We ran DFT (PBEsol) on Ca2SbI [No. 166] and found that its θ_D^el is 205.0 K.

We ran DFT (PBEsol) on Al2CO [No. 122] (uniaxial strain ∥ [100]: +2%) and found that its theoretical electronic band gap is 1.74 eV.

We ran DFT (r2SCAN) on Ti6B2C3O2 [No. 166] and found that its electrical resistivity at 300 K is 19.2 micro-ohm cm.

When Rb2Ca2SbBi [No. 99] (uniaxial strain ∥ [100]: +1.5%) is calculated with DFT (r2SCAN), the min. optical phonon freq. at Γ (imag. as negative) is 42.41 cm⁻¹, the mean clamped-ion dielectric constant is 5.754 and the long-wavelength index of refraction (isotropic average) is 2.399.

When Tm3PbSi [No. 221] is calculated with PET-OMat-S (machine-learned potential), the polycrystalline shear modulus in the Voigt-Reuss-Hill approximation is 33.95 GPa, the E_Hill is 84.06 GPa, the elastic stiffness c11 is 153.1 GPa, the elastic stiffness c12 is 3.69 GPa, the elastic stiffness c44 is 18.74 GPa and the ν_H is 0.238.

We ran hybrid DFT (HSE06) on Ga4AsPSb2 [I-4] (+0.5% uniaxial strain along [100]) (remark: without LO-TO splitting) and found that its top zone-centre optical mode is 344 cm⁻¹.

We ran DFT (r2SCAN) on CaAuIn4 [No. 63] and found that its bulk resistivity times mean free path along the axis where the product is largest is 25.5 ×10⁻¹⁶ Ω m².

When Sr6PdAg5 [Cmmm] is calculated with DFT (r2SCAN), the density of electronic states at ε_F is 0.72 per eV per atom.

When amorphous Al87Ti13 oxide is calculated with r2SCAN+rVV10 (remark: a learned potential made the glass), the ρ is 3.26 g cm⁻³.

When TiTa2Be9 [No. 166] is calculated with DFT (r2SCAN), the theoretical band gap with SOC is 0.00 eV.

When PuBr3 [C2/m] is calculated with r2SCAN+rVV10, the site-resolved magnetic moment (Pu) is 4.80 μB.

We ran r2SCAN+U on LiMnO(PO4) [No. 2] and found that its magnetization M is 0.00 Bohr magnetons per atom.

We ran r2SCAN+rVV10 on Sr2IrSbN [No. 123] and found that its ω_p is 4.90 eV, its Fermi velocity v_F (rms) is 7.25 ×10⁵ m/s, its interconnect figure of merit ρλ is 16.4 ×10⁻¹⁶ Ω m², its ω_p,min is 2.09 eV, its highest plasma frequency ω_p in any direction is 7.96 eV and its resistivity × MFP along the best axis is 6.81 ×10⁻¹⁶ Ω m².

We ran DFT (r2SCAN) on Sc5IrBi2 [Pnma] and found that its average partial charge on scandium by Bader partitioning is 1.42 e, its average partial charge on iridium by Bader partitioning is -3.27 e and its average partial charge on bismuth by Bader partitioning is -1.92 e.

We ran Boltzmann equation in r2SCAN on Zn3ScGaO6 [No. 160] and found that its off-diagonal share of the lattice thermal conductivity at 300 K from r2SCAN Boltzmann transport is 1.00 %, its highest-to-lowest directional ratio of lattice thermal conductivity κ_l at 300 K obtained by solving the BTE with r2SCAN force constants is 2.20, its lattice contribution to the thermal conductivity along the least conducting axis at 300 K, calculated by solving the BTE with the r²SCAN functional is 10.82 W m⁻¹ K⁻¹, its average frequency-normalised phonon broadening at 300 K at the r2SCAN level is 1.4 % and its average lattice thermal conductivity at 300 K from the Boltzmann transport equation with r2SCAN is 19.48 W m⁻¹ K⁻¹.

When SrCa2Ga2Si2 [No. 71] is calculated with DFT (r2SCAN), the shear elastic modulus is 42.6 GPa, the Young modulus is 101 GPa, the Poisson ratio (ν) is 0.19, the mass density is 3.51 g cm⁻³, the modulus of hydrostatic compression is 53.2 GPa and the universal anisotropy index A^U is 0.14.

We ran r2SCAN+rVV10 on the (110) surface of Ni2CuSb [Fm-3m] (8.3 Å film) and found that its specific surface energy is 1.31 J/m^2.

When Ti2CrPd [No. 123] is calculated with DFT (r2SCAN), the real permittivity ε′ at 633 nm is 1.1 and the imaginary part of the dielectric function at 633 nm is 21.

When CH2ClF [P21] is calculated with hybrid DFT (HSE06), the theoretical smallest direct gap is 7.78 eV and the theoretical band gap with SOC is 7.76 eV.

When ScZrGa6 [No. 123] is calculated with DFT (r2SCAN), the volume-normalized absorption cross section of a small nanosphere in water (400–700 nm) is 11 μm²/μm³ and the volume-normalized absorption cross section of a small nanosphere in water (700–1350 nm) is 4.7 μm²/μm³.

We ran DFT (r2SCAN) on Sr2PtInO6 [No. 225] and found that its magnetization M is 0.10 Bohr magnetons per atom.

When Sc6AsS5 [No. 12] is calculated with DFT (r2SCAN), the ω_p is 5.21 eV, the Fermi velocity v_F (rms) is 6.24 ×10⁵ m/s, the interconnect figure of merit ρλ is 11.9 ×10⁻¹⁶ Ω m², the ω_p,min is 5.00 eV, the highest plasma frequency ω_p in any direction is 5.35 eV and the resistivity × MFP along the best axis is 11.4 ×10⁻¹⁶ Ω m².

When the (0001) surface of Pt2As [P63/mmc] is calculated with DFT (r2SCAN), the specific surface energy is 1.22 J/m^2.

When the cubic lanthanum hafnate (110)/tetragonal BST50(100) [perovskite (110)] heterointerface is calculated with r2SCAN+rVV10 with HSE06 band edges, the hole barrier from La2Hf2O7 into BaSrTi2O6 is 0.13 eV and the electron barrier from BaSrTi2O6 into La2Hf2O7 is 2.73 eV.

When InGa2Te2Se [No. 8] ((001) in-plane biaxial strain of +3%, no out-of-plane cell relaxation) is calculated with r2SCAN+D3(BJ), the min. optical phonon freq. at Γ (imag. as negative) is 36.72 cm⁻¹.

We ran DFT (PBEsol) on a (110) film of Zr3Ag5 (about 7 Å thick) and found that its a is 4.705 Å, its unit-cell parameter b is 13.54 Å, its ⟨d_NN⟩ is 2.837 Å and its thickness d from the bottommost to the topmost atom is 4.711 Å.

We ran r2SCAN+rVV10 with HSE06 band edges on Mg on In's site in zinc-blende InAs [F-43m] and found that its ε(0/−) − E_v is 0.02 eV and its E_c − ε(0/−) is 0.40 eV.

We ran DFT (r2SCAN) on Y3Pd3Al2 [No. 193] and found that its bulk resistivity times mean free path along the axis where the product is largest is 29.3 ×10⁻¹⁶ Ω m².

When RbCu(BF4)2 [No. 148] is calculated with DFT (r2SCAN), the theoretical electronic band gap is 2.17 eV.

We ran r2SCAN shifted to the HSE06 gap on bikitaite (Li2Al2Si4O11(OH)2·H2O) [No. 1] and found that its direct absorption edge (α = 1 μm⁻¹) is 6.74 eV, its theoretical onset–gap separation (E_onset − E_gap) is 0.62 eV, its direct absorption edge (α = 10 μm⁻¹) is 8.46 eV, its 589 nm absorption coefficient due to k-conserving transitions is 0.00 per μm and its photovoltaic efficiency limit of a 0.5 μm film from direct optical transitions is 0.0 %.

We ran DFT (r2SCAN) on CaGeO3 wollastonite [P-1] and found that its r2SCAN-BTE κ_l ∥ a at 300 K is 2.93 W m⁻¹ K⁻¹, its lattice contribution to the thermal conductivity along b at 300 K (Boltzmann transport, r2SCAN meta-GGA) is 2.76 W m⁻¹ K⁻¹, its κ_L along c at 300 K (r2SCAN-BTE) is 2.36 W m⁻¹ K⁻¹, its Λ at κ_cum/κ_L = 0.5 (r2SCAN phonon BTE, 300 K) is 41.5 nm, its lattice contribution to the thermal conductivity at 300 K (directional average, single isotope per element, r2SCAN + BTE) is 2.71 W m⁻¹ K⁻¹ and its r2SCAN BTE 4ph share of heat-carrying phonon scattering at T = 300 K is 16.0 %.

We ran DFT (r2SCAN) on DyAl [No. 57] and found that its plasma energy ħω_p along a is 1.6 eV, its plasma energy ħω_p in the b direction is 2.1 eV and its c-axis plasma frequency is 2.9 eV.